{"compound": "Li4Mn3Sb(PO4)4", "space_group": "P1", "method": "r2SCAN+U", "me* at 17° from a [m₀]": 7.1, "electron effective mass at 17° from the b axis [m₀]": 9.2}
{"compound": "rhombohedral Ni3C", "method": "WC", "remark": "doubtful: it includes the strain energy of another functional's geometry", "formation energy [eV per atom]": 0.02, "measured": "Ni3C (hexagonal, R-3c): formation enthalpy = 0.0933 eV/atom (298 K)"}
{"compound": "GaAlTe2", "space_group": "P-6m2", "system": "at 300 K", "method": "r2SCAN+rVV10", "50% thermal conductivity accumulation frequency at 100 nm grain size [cm^-1]": 60, "90% thermal conductivity accumulation frequency at 100 nm grain size [cm^-1]": 89}
{"compound": "MoFeP2", "space_group": "P63/mmc", "method": "DFT (r2SCAN)", "mean ε2 over 800–2500 nm (interband only, no Drude term)": 26}
{"compound": "LaTa3O9", "space_group": "Pnma", "method": "DFT (r2SCAN)", "oxygen 2p occupation number per atom": 4.9, "normalized first moment of the occupied O 2p projected density of states about the VBM [eV]": -2.55}
{"compound": "NiPSe3", "space_group": "C2/m", "system": "germanium-for-phosphorus substitution, 1 in 6", "method": "r2SCAN+rVV10", "remark": "not the ground state", "a-axis length [Å]": 6.145, "unit-cell parameter b [Å]": 10.65, "c [Å]": 6.901, "average distance from the dopant site to its 4 nearest neighbors [Å]": 2.321, "relative change in volume per atom [%]": -0.089}
{"compound": "RbKAuBi", "space_group": "Ama2", "method": "r2SCAN+rVV10", "density ρ [g/cm³]": 6.05, "formation energy with respect to competing phases [meV/atom]": 6, "cohesive energy Ec [eV per atom]": 2.50}
{"compound": "Ba3FeO4", "space_group": "R-3c", "method": "r2SCAN+U shifted to the HSE06 gap", "ordinary refractive index at 589 nm": 2.04, "real part of the refractive index for E ∥ c at 589 nm": 2.11}
{"compound": "NpHBr5", "space_group": "C2/c", "method": "hybrid DFT (HSE06)", "calculated smallest valence-to-conduction band separation at the same k-point [eV]": 2.52}
{"compound": "ML BiOBr/TiN(110)", "method": "r2SCAN+rVV10 with HSE06 band edges", "remark": "the sheet didn't stay whole; this method failed a lab check: a barrier's change between two contacts, against spectra", "p-type Schottky barrier height [eV]": 3.83}
{"compound": "Cu2VSe4", "space_group": "P-42m", "method": "r2SCAN+rVV10", "optical reflectivity R at 450 nm [%]": 30, "optical reflectivity R at 550 nm [%]": 28, "optical reflectivity R at 633 nm [%]": 33, "optical reflectivity R at 650 nm [%]": 33}
{"compound": "CaGe2O5", "space_group": "Pbam", "system": "conduction electrons", "method": "r2SCAN + spin-orbit coupling", "maximum S²σ/τ at 600 K [×10¹⁰ W/(m K² s)]": 6.6, "maximum S²σ/τ at 900 K [×10¹⁰ W/(m K² s)]": 12}
{"compound": "MnCoPtAl", "space_group": "F-43m", "system": "(110)-oriented surface, 4.2 Å film", "method": "GAM", "net magnetic moment μ [Bohr magnetons per atom]": 1.40}
{"compound": "tetragonal AgInS2", "system": "rhodium-for-silver substitution, 25% Rh", "method": "SCAN+rVV10", "net spin magnetization integrated over the cell [μB]": 2.029, "highest spin moment of any atom [μB]": 1.413}
{"compound": "In2B3", "space_group": "Immm", "method": "DFT (r2SCAN)", "net magnetic moment μ [Bohr magnetons per atom]": 0.00}
{"compound": "Ta2Ru5SnB2", "space_group": "P4/mbm", "method": "DFT (r2SCAN)", "electronic density of states N(EF) with SO coupling [per eV per atom]": 0.28}